{"compound": "TlF", "space_group": "P213", "method": "r²SCAN+rVV10", "net moment per formula unit [μB]": 0.00}
{"compound": "Sc6Ni2N", "space_group": "P21/c, monoclinic", "method": "DFT-r2SCAN", "net moment per formula unit [μB]": 0.00}
{"compound": "K2MgNp3O12", "space_group": "P-1", "method": "r²SCAN+U", "net moment per formula unit [μB]": 1.00}
{"compound": "BeZn8As6", "space_group": "Pmma, orthorhombic", "method": "DFT-r2SCAN", "net moment per formula unit [μB]": 0.00}